DFT results

compound	symmetry	case	functional	result
Ba1 Be1 F1 O4 P1	Cc, monoclinic	evaluated at temperature T = 600 K	r2SCAN	cubic anharmonic force as a percentage of the harmonic force at classical thermal displacements 20; 4ph percentage of the scattering rate of heat-carrying modes 18; coherence contribution to lattice thermal conductivity in percent 35
Br6 Hf1 V1	P-31m, trigonal	evaluated at temperature T = 300 K	r2SCAN+U+rVV10	cubic anharmonic force as a percentage of the harmonic force at classical thermal displacements 20; 4ph percentage of the scattering rate of heat-carrying modes 23; coherence contribution to lattice thermal conductivity in percent 2
Pr2O3	Ia-3	at 300 K	r2SCAN	cubic anharmonic force as a percentage of the harmonic force at classical thermal displacements 16; 4ph percentage of the scattering rate of heat-carrying modes 3; coherence contribution to lattice thermal conductivity in percent 8
Se5 Te1	C2, monoclinic	evaluated at temperature T = 600 K	r2SCAN+rVV10	cubic anharmonic force as a percentage of the harmonic force at classical thermal displacements 28; 4ph percentage of the scattering rate of heat-carrying modes 16; coherence contribution to lattice thermal conductivity in percent 17
Ag2 Co1 Cr2 S6	C2/m, monoclinic	evaluated at temperature T = 300 K	r2SCAN	cubic anharmonic force as a percentage of the harmonic force at classical thermal displacements 18; 4ph percentage of the scattering rate of heat-carrying modes 16; coherence contribution to lattice thermal conductivity in percent 2
Ca1 O10 P2 V2	Fdd2, orthorhombic	evaluated at temperature T = 600 K	r2SCAN+U	cubic anharmonic force as a percentage of the harmonic force at classical thermal displacements 19; 4ph percentage of the scattering rate of heat-carrying modes 25; coherence contribution to lattice thermal conductivity in percent 40
P1 S1 Se3 Y1	P-1, triclinic	evaluated at temperature T = 300 K	r2SCAN+rVV10	cubic anharmonic force as a percentage of the harmonic force at classical thermal displacements 17; 4ph percentage of the scattering rate of heat-carrying modes 8; coherence contribution to lattice thermal conductivity in percent 5
ScPSe4	C2/m	at 600 K	r2SCAN+rVV10	cubic anharmonic force as a percentage of the harmonic force at classical thermal displacements 26; 4ph percentage of the scattering rate of heat-carrying modes 20; coherence contribution to lattice thermal conductivity in percent 17
As3 Ba3 O1 Ta1	Pnma, orthorhombic	evaluated at temperature T = 300 K	r2SCAN+rVV10	cubic anharmonic force as a percentage of the harmonic force at classical thermal displacements 18; 4ph percentage of the scattering rate of heat-carrying modes 5; coherence contribution to lattice thermal conductivity in percent 6
Ca2ZnMoO6	P21/c	at 600 K	r2SCAN	cubic anharmonic force as a percentage of the harmonic force at classical thermal displacements 22; 4ph percentage of the scattering rate of heat-carrying modes 16; coherence contribution to lattice thermal conductivity in percent 42
Ga1 N1 O1 Sn1	Pca2_1, orthorhombic	evaluated at temperature T = 300 K	r2SCAN+rVV10	cubic anharmonic force as a percentage of the harmonic force at classical thermal displacements 16; 4ph percentage of the scattering rate of heat-carrying modes 3; coherence contribution to lattice thermal conductivity in percent 0.00
Mn1 O6 Se2	P2_1/c, monoclinic	evaluated at temperature T = 600 K	r2SCAN+U	cubic anharmonic force as a percentage of the harmonic force at classical thermal displacements 20; 4ph percentage of the scattering rate of heat-carrying modes 13; coherence contribution to lattice thermal conductivity in percent 8
Hf3O3N2	Cm	at 600 K	r2SCAN	cubic anharmonic force as a percentage of the harmonic force at classical thermal displacements 17; 4ph percentage of the scattering rate of heat-carrying modes 9; coherence contribution to lattice thermal conductivity in percent 8
Cu1 Sc1 Se4 Zr1	Imma, orthorhombic	evaluated at temperature T = 600 K	r2SCAN	cubic anharmonic force as a percentage of the harmonic force at classical thermal displacements 29; 4ph percentage of the scattering rate of heat-carrying modes 13; coherence contribution to lattice thermal conductivity in percent 15
ilmenite-type ZnSiO3	R-3, rhombohedral	evaluated at temperature T = 300 K	r2SCAN	cubic anharmonic force as a percentage of the harmonic force at classical thermal displacements 11; 4ph percentage of the scattering rate of heat-carrying modes 7; coherence contribution to lattice thermal conductivity in percent 4
CsCl-type RbCl	-	evaluated at temperature T = 300 K	r2SCAN+rVV10	cubic anharmonic force as a percentage of the harmonic force at classical thermal displacements 25; 4ph percentage of the scattering rate of heat-carrying modes 24; coherence contribution to lattice thermal conductivity in percent 4
Ag6 Ge1 O8 S1	I4_1/amd, tetragonal	evaluated at temperature T = 300 K	r2SCAN	cubic anharmonic force as a percentage of the harmonic force at classical thermal displacements 17
Cu1 O7 P2 Pb1	P2_1/c, monoclinic	evaluated at temperature T = 600 K	r2SCAN	cubic anharmonic force as a percentage of the harmonic force at classical thermal displacements 20; 4ph percentage of the scattering rate of heat-carrying modes 19; coherence contribution to lattice thermal conductivity in percent 59
Bi1 In1 Mg2 O6	R3, rhombohedral	evaluated at temperature T = 300 K	r2SCAN	cubic anharmonic force as a percentage of the harmonic force at classical thermal displacements 16; 4ph percentage of the scattering rate of heat-carrying modes 3; coherence contribution to lattice thermal conductivity in percent 2
Ca2HfZrO6	P21/c	at 300 K	r2SCAN	cubic anharmonic force as a percentage of the harmonic force at classical thermal displacements 15; 4ph percentage of the scattering rate of heat-carrying modes 12; coherence contribution to lattice thermal conductivity in percent 13
NiCr2TiO6	R3	at 600 K	r2SCAN+U	cubic anharmonic force as a percentage of the harmonic force at classical thermal displacements 20; 4ph percentage of the scattering rate of heat-carrying modes 6; coherence contribution to lattice thermal conductivity in percent 6
Rh5 Ti3	Pbam, orthorhombic	evaluated at temperature T = 300 K	r2SCAN	cubic anharmonic force as a percentage of the harmonic force at classical thermal displacements 14; 4ph percentage of the scattering rate of heat-carrying modes 6; coherence contribution to lattice thermal conductivity in percent 6
Co1 Ge1 Mn1	P3m1, trigonal	evaluated at temperature T = 300 K	r2SCAN	cubic anharmonic force as a percentage of the harmonic force at classical thermal displacements 19; 4ph percentage of the scattering rate of heat-carrying modes 8; coherence contribution to lattice thermal conductivity in percent 8
L12 FePt3	Pm-3m, cubic	evaluated at temperature T = 600 K	r2SCAN	cubic anharmonic force as a percentage of the harmonic force at classical thermal displacements 23; 4ph percentage of the scattering rate of heat-carrying modes 12; coherence contribution to lattice thermal conductivity in percent 7